First-principles data

r2SCAN predicts that tetragonal TaNb14Zn (P4/mmm) has an absorption cross section per particle volume (C_abs/V) for a small sphere immersed in water, 400 to 700 nm of 14 μm²/μm³ and an absorption cross section per particle volume (C_abs/V) for a small sphere immersed in water, 700 to 1350 nm of 3.0 μm²/μm³.
PBEsol gives Te substituting for P in Ga3N2P (Imm2) (1 in 5) a substitution energy of 2.12 eV.
r2SCAN+rVV10 gives tetragonal Ca4Pd3Sb8 (P-4m2) a real dielectric function ε1(633 nm) of -13 and an imaginary part of the dielectric function at 633 nm of 8.8.
r2SCAN predicts that monoclinic GeRuTe (P21/c) has an rms vibrational amplitude of germanium along a single axis at T = 0 K of 0.038 Å, an rms vibrational amplitude of ruthenium along a single axis at T = 0 K of 0.031 Å and an rms vibrational amplitude of tellurium along a single axis at T = 0 K of 0.031 Å.